Computed values

When Ti8SiC3 [R-3m] is calculated with r2SCAN+rVV10, the E_form is -0.51 eV per atom. When Mg23Ce6C [Fm-3m] is calculated with r²SCAN, the E_form is -0.10 eV per atom. When Ir5Ta [C2/m] is calculated with GGA-PBEsol, the E_form is -0.35 eV per atom. When HfU3Tl3S8 [R-3m] is calculated with r2SCAN+rVV10, the E_form is -1.41 eV per atom. When Al7PtSr2 [P-4m2] is calculated with r²SCAN, the E_form is -0.45 eV per atom. We ran GGA-PBEsol on CaPAsO6 [P312] and found that its E_form is -2.13 eV per atom. When SrRh2Se4 [P2/c] is calculated with r²SCAN, the E_form is -1.00 eV per atom. We ran r2SCAN+rVV10 on Cu2UBa2As4 [C2/m] and found that its E_form is -0.91 eV per atom. We ran r2SCAN+U on WTlCs2F6 [Fm-3m] and found that its E_form is -2.66 eV per atom. When SnRa2O4 [I4/mmm] is calculated with r²SCAN, the E_form is -2.49 eV per atom. When RaGeAs2 [I-42d] is calculated with HSE06+D3, the E_form is -0.64 eV per atom. We ran rMS-RPBEl on InCu6Ge [P4/mmm] (remark: doubtful: it includes the strain energy of another functional's geometry) and found that its E_form is -0.01 eV per atom. When FeTlNa2O4 [P2/m] is calculated with r2SCAN+U, the E_form is -1.49 eV per atom. When Th2C [R-3m] is calculated with r2SCAN+rVV10, the E_form is -0.27 eV per atom. When BeCdSe2 [Pmc21] is calculated with r²SCAN, the E_form is -0.80 eV per atom. When ordered Hg0.5Zn0.5SnSe2 [C2/m] is calculated with SOGGA, the E_form is -0.34 eV per atom. We ran r²SCAN on Li2AgTcCl8 [C2/m] and found that its E_form is -1.23 eV per atom. We ran r²SCAN on LiIr5Be6 [Immm] and found that its E_form is -0.55 eV per atom. We ran r²SCAN on HfCsON [Pca2_1] and found that its E_form is -2.07 eV per atom. When InIrZr2 [P4/mmm] is calculated with r²SCAN, the E_form is -0.65 eV per atom. We ran r²SCAN on Ga3BiO6 [Cmc2_1] and found that its E_form is -1.89 eV per atom. When CrV2Se4S2 [P3m1] is calculated with r2SCAN+rVV10, the E_form is -0.76 eV per atom. When HfRb2Te3O12 [R-3m] is calculated with r²SCAN, the E_form is -1.78 eV per atom. We ran SevenNet-0 (machine-learned potential) on GaZnMg4 [P4/mmm] and found that its E_form is -0.07 eV per atom.